| Crystal | Symmetry | Method | Largest atomic spin magnetic moment [μ_B] |
|---|---|---|---|
| UZr₂O₆ | C2/m | DFT-PBEsol | 1.955 |